First-principles data

monoclinic Mg<sub>3</sub>Se<sub>2</sub>S [Cc, no. 9] / derived from HSE06, and from the study of self-trapping (r2SCAN+rVV10, with the carrier's self-interaction removed), with any spin-orbit correction / calculated band gap (including any spin-orbit correction) minus the self-trapped hole level depth 3.15 eV
trigonal MgPd<sub>3</sub>Cu<sub>2</sub> [P-3m1, no. 164] / r2SCAN / bulk elastic modulus 148 GPa
orthorhombic ThTlAuSe<sub>3</sub> [Cmcm, no. 63] / LAK / hole effective mass m<sub>h</sub>* harmonically averaged over directions 1.266 mₑ
monoclinic indium gallium zinc oxide [P2/m, no. 10], Al-for-Zn substitution adjacent to H in an interstitial position (Al<sub>Zn</sub>–H<sub>i</sub>), ordered mixed crystal / HSE06 / total magnetic moment in charge state +2 0 μB
tetragonal Cr<sub>8</sub>Rh [I4/mmm, no. 139] / r2SCAN / average net Bader charge per Cr atom 0.15 e / average net Bader charge per Rh atom -1.22 e
tetragonal RhIr<sub>2</sub>Ga<sub>4</sub> [I4/mmm, no. 139] / r2SCAN / electronic density of states at the Fermi level N(E<sub>F</sub>) 0.39 per eV per atom
tetragonal lanthanum orthotantalate [I4<sub>1</sub>/amd, no. 141], cell parameters taken from LaVO<sub>4</sub> / r2SCAN / minimum optical phonon frequency ω<sub>min</sub> at the Γ point (imaginary modes negative) -85.01 cm^-1
monoclinic SrNi<sub>2</sub>Te<sub>3</sub>O<sub>8</sub>Cl<sub>2</sub> [P2<sub>1</sub>/c, no. 14] / r2SCAN+U+rVV10 / hull distance 0.0 meV atom⁻¹ / mass per unit volume 4.88 g/cm³ / DFT+SOC formation energy -1.513 eV per atom
monoclinic InAl<sub>5</sub>Sb<sub>6</sub> [Cm, no. 8], Ge-for-Sb substitution (Ge<sub>Sb</sub>) (site 6 of 6), on 1 of 18 sublattice sites / r2SCAN / cell parameter a 16.33 Å / b-axis lattice constant 4.364 Å / lattice constant c 10.48 Å / ⟨d⟩ from the doped site to its 4 NNs 2.490 Å / atomic volume change ΔΩ/Ω<sub>0</sub> -1.252 %
ZnS<sub>0.25</sub>Se<sub>0.375</sub>Te<sub>0.375</sub>/InP heterostructure, coherently strained to (110)-oriented InP / HSE06+SOC (remark: this method failed a lab check: barrier for electrons) / CBO (second layer relative to the first layer) -0.287 eV
non-crystalline indium tin oxide (Sn/(In+Sn) = 0.1) / r2SCAN+rVV10 (remark: a learned potential made the glass; this method failed its lab check; its conductivities tend to be low) / harmonic (Allen-Feldman) thermal conductivity at 100 K 0.457 W/m·K / harmonic (Allen-Feldman) thermal conductivity at 150 K 0.600 W/m·K / harmonic (Allen-Feldman) thermal conductivity at 200 K 0.699 W/m·K / harmonic (Allen-Feldman) thermal conductivity at 250 K 0.766 W/m·K / harmonic (Allen-Feldman) thermal conductivity at 400 K 0.866 W/m·K / harmonic (Allen-Feldman) thermal conductivity at 500 K 0.895 W/m·K
monoclinic ordered Mg<sub>0.5</sub>Zn<sub>1.5</sub>Pd [C2/c, no. 15] / r2SCAN / width of the energy range where the principal components of Re ε differ in sign 0.00 eV / average interband ε₂ between 800 and 2500 nm 43